DFT results

Crystal	Symmetry	Theory	Remark	Result
tetragonal AgLaSb₂	P4/nmm	r2SCAN with spin–orbit coupling	The undoped crystal's own electrons and holes change the coefficient by 10 μV/K or more up to 10²¹ per cm³ at 300 K, up to 10²¹ at 600 K and up to 10²¹ at 900 K, and the second set's often at heavier doping and lower temperature too. Those values, of which some even have their sign reversed, hang on the overlap, and on giving electrons and holes the same relaxation time. r2SCAN can close a real gap	undoped Seebeck coefficient with scattering by density of states (900 K) -65 μV/K
NaCl-type neodymium monoantimonide	-	DFT-HSE06	-	undoped Seebeck coefficient with scattering by density of states (300 K) 0 μV/K; undoped Seebeck coefficient with scattering by density of states (600 K) -1 μV/K; undoped Seebeck coefficient with scattering by density of states (900 K) -2 μV/K